First-principles data

r2SCAN+rVV10 predicts that Sn3Se2S4 (P-3m1) has a conventional cell volume of 219.9 Å³ and a number of atoms in the cell of 9.

r2SCAN+SOC gives Cu4HfTe4 (I-42m, no. 121) a conventional cell volume of 443.9 Å³ and a number of formula units Z of 2.

SevenNet-0 (machine-learned potential) gives CaCu2ScSi2 (P-3m1, no. 164) a conventional cell volume (Z = 1) of 105.5 Å³.

GFN1-xTB (tight binding) predicts that GeSi (P-6m2, no. 187) has a conventional cell volume of 185.3 Å³ and a number of formula units Z of 4.

PBEsol predicts that Co4Mn3Pt (P-4m2, no. 115) (remark: doubtful) has a conventional cell volume of 91.13 Å³ and a number of atoms in the cell of 8.

PBE+D3(BJ) predicts that Cd2Sb2Te5 (P-3m1) has a conventional cell volume (9 atoms) of 263.8 Å³.

r²SCAN gives thallous tungstate (Pnma, no. 62) a conventional cell volume (28 atoms) of 570.1 Å³.

PBE predicts that BaH6Si (C2/c, no. 15) has a conventional cell volume of 356.5 Å³ and a number of atoms in the cell of 32.

r²SCAN gives copper monochloride (P-3m1, no. 164) a conventional cell volume of 78.96 Å³, a number of atoms in the cell of 4 and a volume per atom of 19.74 Å³.

r2SCAN+rVV10 gives lacunar spinel GaNb4S8 a conventional cell volume of 996.3 Å³, a number of formula units Z of 4 and a volume per atom of 19.16 Å³.

r2SCAN+rVV10 gives Ba8AgN2 (C2/m) a conventional cell volume (Z = 2) of 1151 Å³.

r2SCAN+U predicts that BaY2NiO5 (Immm) has a conventional cell volume of 246.6 Å³ and a number of formula units Z of 2.